double perovskite Sr2HoTaO6 by r2SCAN meta-GGA → average volume of strontium atoms by Bader partitioning 16.5 Å³, average volume of holmium atoms by Bader partitioning 12.6 Å³, average volume of tantalum atoms by Bader partitioning 8.9 Å³, average volume of oxygen atoms by Bader partitioning 14.2 Å³
Fr2Rb2OAt2 in No. 139 by r²SCAN+rVV10 → average volume of francium atoms by Bader partitioning 46.6 Å³, average volume of rubidium atoms by Bader partitioning 28.2 Å³, average volume of oxygen atoms by Bader partitioning 21.0 Å³, average volume of astatine atoms by Bader partitioning 64.6 Å³
BaFe2(PO4)2 in No. 152 by r²SCAN+U → average volume of barium atoms by Bader partitioning 25.6 Å³, average volume of iron atoms by Bader partitioning 12.3 Å³, average volume of phosphorus atoms by Bader partitioning 2.8 Å³, average volume of oxygen atoms by Bader partitioning 16.8 Å³
C6H6Au2N4Sn in C2/c by r²SCAN+rVV10 → average volume of gold atoms by Bader partitioning 27.5 Å³, average volume of tin atoms by Bader partitioning 13.2 Å³, average volume of carbon atoms by Bader partitioning 12.0 Å³, average volume of nitrogen atoms by Bader partitioning 20.7 Å³, average volume of hydrogen atoms by Bader partitioning 6.8 Å³
Ba6In2O in No. 14 by r2SCAN meta-GGA → average volume of barium atoms by Bader partitioning 34.9 Å³, average volume of indium atoms by Bader partitioning 63.6 Å³, average volume of oxygen atoms by Bader partitioning 16.7 Å³
Y2ZrPd9 in P4/mmm by r2SCAN meta-GGA → average volume of yttrium atoms by Bader partitioning 13.2 Å³, average volume of zirconium atoms by Bader partitioning 12.5 Å³, average volume of palladium atoms by Bader partitioning 18.0 Å³
HfZr3Sb4 in No. 146 by r2SCAN meta-GGA → average volume of hafnium atoms by Bader partitioning 17.1 Å³, average volume of zirconium atoms by Bader partitioning 16.6 Å³, average volume of antimony atoms by Bader partitioning 28.6 Å³
Nb6C5 in No. 151 by r2SCAN meta-GGA → average volume of niobium atoms by Bader partitioning 12.7 Å³, average volume of carbon atoms by Bader partitioning 11.7 Å³
ScPdSn in No. 189 by r2SCAN meta-GGA → average volume of scandium atoms by Bader partitioning 11.6 Å³, average volume of palladium atoms by Bader partitioning 23.3 Å³, average volume of tin atoms by Bader partitioning 23.4 Å³
Ir6GaAl5 in No. 65 by r2SCAN meta-GGA → average volume of iridium atoms by Bader partitioning 21.9 Å³, average volume of gallium atoms by Bader partitioning 9.5 Å³, average volume of aluminum atoms by Bader partitioning 4.2 Å³
Ac3AlVS7 in No. 173 by r2SCAN meta-GGA → average volume of aluminum atoms by Bader partitioning 4.9 Å³, average volume of actinium atoms by Bader partitioning 24.2 Å³, average volume of vanadium atoms by Bader partitioning 11.1 Å³, average volume of sulfur atoms by Bader partitioning 29.5 Å³
Sc4PdGa3 in No. 123 by r2SCAN meta-GGA → average volume of scandium atoms by Bader partitioning 11.8 Å³, average volume of palladium atoms by Bader partitioning 25.5 Å³, average volume of gallium atoms by Bader partitioning 25.0 Å³
CrPd in No. 62 by r2SCAN meta-GGA → average volume of chromium atoms by Bader partitioning 11.6 Å³, average volume of palladium atoms by Bader partitioning 18.0 Å³
La2MgAs2 in No. 127 by r²SCAN+rVV10 → average volume of lanthanum atoms by Bader partitioning 23.2 Å³, average volume of magnesium atoms by Bader partitioning 16.8 Å³, average volume of arsenic atoms by Bader partitioning 33.0 Å³
TlBr3 in R-3 by r²SCAN+rVV10 → average volume of thallium atoms by Bader partitioning 19.4 Å³, average volume of bromine atoms by Bader partitioning 36.1 Å³
SrYb2(PO4)2·2H2O in No. 12 by r2SCAN meta-GGA → average volume of strontium atoms by Bader partitioning 18.2 Å³, average volume of ytterbium atoms by Bader partitioning 14.6 Å³, average volume of hydrogen atoms by Bader partitioning 1.8 Å³, average volume of phosphorus atoms by Bader partitioning 2.9 Å³, average volume of oxygen atoms by Bader partitioning 15.6 Å³
Rb3NpV2Se6 in No. 12 by r²SCAN+rVV10 → average volume of rubidium atoms by Bader partitioning 27.1 Å³, average volume of neptunium atoms by Bader partitioning 20.5 Å³, average volume of vanadium atoms by Bader partitioning 11.8 Å³, average volume of selenium atoms by Bader partitioning 32.8 Å³
Bi25MnO40 in C2 by r²SCAN+U → average volume of bismuth atoms by Bader partitioning 20.2 Å³, average volume of manganese atoms by Bader partitioning 7.5 Å³, average volume of oxygen atoms by Bader partitioning 14.5 Å³
WMo in P4/nmm by r2SCAN meta-GGA → average volume of tungsten atoms by Bader partitioning 16.5 Å³, average volume of molybdenum atoms by Bader partitioning 15.1 Å³
Li2Ta2O3F6 in No. 152 by r2SCAN meta-GGA → average volume of lithium atoms by Bader partitioning 3.1 Å³, average volume of tantalum atoms by Bader partitioning 9.0 Å³, average volume of oxygen atoms by Bader partitioning 16.8 Å³, average volume of fluorine atoms by Bader partitioning 16.2 Å³
Ti2WCu in Fm-3m by r2SCAN meta-GGA → average volume of titanium atoms by Bader partitioning 10.3 Å³, average volume of tungsten atoms by Bader partitioning 23.5 Å³, average volume of copper atoms by Bader partitioning 15.7 Å³
Y4Pd3Cu in No. 25 by r2SCAN meta-GGA → average volume of yttrium atoms by Bader partitioning 16.6 Å³, average volume of palladium atoms by Bader partitioning 28.7 Å³, average volume of copper atoms by Bader partitioning 24.9 Å³
BaPrCuTe3 in Cmcm by r²SCAN+rVV10 → average volume of barium atoms by Bader partitioning 28.5 Å³, average volume of praseodymium atoms by Bader partitioning 21.4 Å³, average volume of copper atoms by Bader partitioning 16.9 Å³, average volume of tellurium atoms by Bader partitioning 42.8 Å³
Sr2ScInS5 in No. 36 by r2SCAN meta-GGA → average volume of strontium atoms by Bader partitioning 18.8 Å³, average volume of scandium atoms by Bader partitioning 10.5 Å³, average volume of indium atoms by Bader partitioning 17.2 Å³, average volume of sulfur atoms by Bader partitioning 29.6 Å³